First-principles data

Calculations on a two-dimensional (2D) nanosheet of hafnium diselenide (HfSe₂) [No. 194] (2-layer-thick film) with PBE+D3(BJ) yield a cleaving energy of 0.43 J/m2.
Calculations on a two-dimensional (2D) nanosheet of Ge1 Sb2 Zn1 [No. 115] (3-layer-thick film) with rev-vdW-DF2 (remark: doubtful) yield a cleaving energy of 0.59 J/m2.
Calculations on a sheet of Ge2NBr [Pmn21] (2 layers) with rVV10 yield a cleaving energy of 0.34 J/m2.
Calculations on a two-dimensional (2D) nanosheet of Ge1 Se4 Sn1 [No. 10] (2-layer-thick film) with PBE+D3(BJ) yield a cleaving energy of 0.39 J/m2.
With PBE+D3(BJ), we obtain for a two-dimensional (2D) nanosheet of 2H-lanthanum dibromide [No. 194] (1 ML) a cleaving energy of 0.24 J/m2.
Calculations on a two-dimensional (2D) nanosheet of Ga1 In1 S2 [No. 186] (1 ML) with PET-OMat-S+D3(BJ) (machine-learned potential) yield a cleaving energy of 0.30 J/m2.
With PBE+D3, we obtain for a two-dimensional (2D) nanosheet of Al2 Ge1 I2 Pb1 [No. 156] (1 ML) a cleaving energy of 0.29 J/m2.
With rev-vdW-DF2, we obtain for a two-dimensional (2D) nanosheet of orthorhombic germanium monosulfide [No. 62] (3-layer-thick film) a cleaving energy of 0.53 J/m2.
Calculations on a two-dimensional (2D) nanosheet of γ-indium monoselenide [No. 160] (2-layer-thick film) with r2SCAN+D3(BJ) yield a cleaving energy of 0.26 J/m2.
With rev-vdW-DF2, we obtain for a two-dimensional (2D) nanosheet of rhombohedral boron nitride (4-layer-thick film) a cleaving energy of 0.39 J/m2.
Calculations on a two-dimensional (2D) nanosheet of boron phosphide (BP) [No. 194] (1 ML) with rev-vdW-DF2 yield a cleaving energy of 0.35 J/m2.
Calculations on a two-dimensional (2D) nanosheet of antimony(III) telluride (Sb₂Te₃) [No. 62] (2-layer-thick film) with MACE-MPA-0+D3(BJ) (machine-learned potential) yield a cleaving energy of 0.54 J/m2.